First-principles data

TaWCo6 (P-6m2) by DFT-r2SCAN (remark: without LO-TO splitting) => maximum zone-center phonon frequency (no LO-TO splitting) 314 cm-1
alpha-titanium, P = 6 GPa by MEAM (force field) (remark: without LO-TO splitting) => maximum zone-center phonon frequency (no LO-TO splitting) 281 cm-1